DFT results

rhombohedral RbLaS₂(101̄4) covered by rhombohedral LiPb(011̄2) by r2SCAN+rVV10 -> shortest interatomic distance across the interface 2.30 Å, potential step due to the interface dipole 1.11 eV
C₂₀H₂₀Cl₂MnN₄O₂ (P1̄, no. 2) by r2SCAN+rVV10 -> d ln M/d ln V -0.01, incompressibility K 14.0 GPa
In2ZrI6 (R-3) by r2SCAN+rVV10 shifted to the HSE06 gap -> RI at 589 nm (polarization ⊥ c) 4.77, refractive index at 589 nm for light polarized along c 2.69
NH₄PO₂N₂H₄ (P2₁/c, no. 14) by r2SCAN+rVV10 -> elastic stiffness constant C11 58.9 GPa, elastic stiffness constant C12 29.9 GPa, elastic stiffness constant C13 26.3 GPa, elastic stiffness constant C22 39.5 GPa, elastic stiffness constant C23 14.3 GPa, elastic stiffness constant C33 30.5 GPa
SmMn6Ge6 (P6/mmm) by r²SCAN -> smallest germanium–germanium separation d_min 2.51 Å, nearest-neighbour Mn–Ge distance 2.52 Å, nearest-neighbour Sm–Ge distance 2.83 Å
Tl₃AlCr₂Se₆ (C2/m, no. 12) by r²SCAN -> net magnetization 0.50 Bohr magnetons per atom
Nb₂CAs MAX phase (P6₃/mmc, no. 194) by optB88-vdW -> atomic volume 14.5 Å3/atom
Pd₉Al₂Bi (P4/mmm, no. 123) by r²SCAN -> calculated SOC-corrected band gap 0.00 eV
BaAuO₂ (C2/m, no. 12) by r²SCAN -> Ba root mean square displacement (1D RMSD) at 298 K 0.111 Å, Au root mean square displacement (1D RMSD) at 298 K 0.096 Å, O root mean square displacement (1D RMSD) at 298 K 0.110 Å
SrPdTeO₆ (P312, no. 149) by r²SCAN (remark: signs depend on the cell's orientation) -> r22^el -1.71 pm/V, r41^el 0.00 pm/V
ScPdP(101̄0) surface (P6̄2m, no. 189), thickness t = 11.3 Å by PBEsol -> surface energy γ 1.89 J/m^2
Hf₅Co₄Rh (P4/mmm, no. 123) by r²SCAN -> atomic volume 16.2 Å3/atom
HoNiGa₄(150) surface (Cmcm, no. 63), spin polarisation off by r²SCAN -> surface energy γ 1.23 J/m^2
Ag3ZnCr8Se16 (R3m) by r²SCAN -> net magnetization 0.78 Bohr magnetons per atom
minrecordite CaZn(CO₃)₂, Li substituting for Ca by r2SCAN with HSE06 band edges (remark: further charges may be stable) -> luminescence band width at 300 K for capture of an electron by the defect with charge 0 0.85 eV
CaFeV(P2O7)2 (P1) by r2SCAN+U -> energy above hull (E_hull) 19 meV per atom, theoretical density 3.12 g/cm^3
CrTiNbO6 (P42nm) by r2SCAN+U -> absolute value of eQV_zz/h at the titanium nucleus 10.5 MHz, maximum titanium nuclear quadrupole resonance (NQR) frequency 2.19 MHz, EFG V_zz (Nb) -5.31 ×10²¹ V/m², EFG asymmetry parameter η at the Nb site 0.46, absolute value of eQV_zz/h at the niobium nucleus 41.1 MHz, maximum niobium nuclear quadrupole resonance (NQR) frequency 6.73 MHz
Cr₂AlC MAX phase(202̄1) surface by r²SCAN -> surface energy γ 2.05 J/m^2
Sc₄PdGa₃ (Pmm2, no. 25) by r²SCAN -> mean Bader effective charge Q_B of Sc 1.49 e, mean Bader effective charge Q_B of Pd -1.82 e, mean Bader effective charge Q_B of Ga -1.38 e
ZrSn₂S₄Se₂ (C2/m, no. 12) by PET-OMAD-S (machine-learned potential) (remark: doubtful: it includes the strain energy of another functional's geometry) -> formation energy -0.71 eV/atom
Na₃ScF₆ (P2₁/c, no. 14), Se substituting for F (site 1 of 3), on 1 of 24 sublattice sites by PBE0-1/3 -> calculated HOMO-LUMO gap 3.537 eV, total spin magnetic moment of the cell 1 μB, largest atomic spin magnetic moment 0.644 μB
Ir3Sn7 (Im-3m) by r²SCAN -> bulk modulus K 129 GPa
La₂CoGeO₆ (P2₁/c, no. 14) by r2SCAN+U -> elastic stiffness constant C46 2.8 GPa
BaS₃O₉ (P2₁, no. 4), hole transport by HSE06+SOC (remark: The holes are so heavy that they may hop rather than move in bands, which the calculation assumes) -> Seebeck coefficient (1e+18 cm⁻³ doping, 900 K) 807 uV/K, Seebeck coefficient (1e+19 cm⁻³ doping, 900 K) 609 uV/K, Seebeck coefficient (1e+20 cm⁻³ doping, 900 K) 410 uV/K, Seebeck coefficient (1e+21 cm⁻³ doping, 900 K) 206 uV/K
La3IrIn (Cmmm) by r²SCAN -> hyperbolic spectral bandwidth Δ(ħω) 0.00 eV, mean imaginary part of the interband dielectric function from 800 to 2500 nm 38
beta-InSe (P63/mmc) by r2SCAN+SOC (remark: The undoped crystal's own electrons and holes change the coefficient by 10 μV/K or more up to 10¹⁸ per cm³ at 900 K, and the second set's often at heavier doping and lower temperature too. Those values hang on the gap, and on giving electrons and holes the same relaxation time. r2SCAN usually makes a gap too narrow. HSE06 gives these bands a gap of 1.18 eV) -> thermoelectric power of the undoped crystal at 600 K -319 uV/K, thermoelectric power of the undoped crystal at 900 K -233 uV/K
Cu₂VS₄ (P4̄2m, no. 111) by HSE06+D3(BJ) -> calculated E_gap 0.00 eV
Ca₃Si₃O₈(OH)₂ (P1̄, no. 2), n-type conduction by r2SCAN+SOC -> Seebeck coefficient (1e+18 cm⁻³ doping, 600 K) -491 uV/K, Seebeck coefficient (1e+19 cm⁻³ doping, 600 K) -295 uV/K, Seebeck coefficient (1e+20 cm⁻³ doping, 600 K) -122 uV/K
powellite (CaMoO₄), C substituting for O, in the growth limit that most favours this defect by r2SCAN with HSE06 band edges (remark: further charges may be stable) -> charge-state -2 formation energy (E_F at the VB maximum) 11.98 eV
HfAu₄Zn₅ (P4/mmm, no. 123) by r²SCAN -> DOS at E_F with SOC 0.35 per eV per atom
C₈H₆O₅Zn (C2/c, no. 15) by r2SCAN+rVV10 (remark: without LO-TO splitting) -> ω_max(Γ) 3330 cm⁻¹
Sr₂AgGa₄Al₃ (P4̄m2, no. 115) by r²SCAN -> imaginary part of the interband dielectric function at 3 eV 18, imaginary part of the interband dielectric function at 5 eV 4.7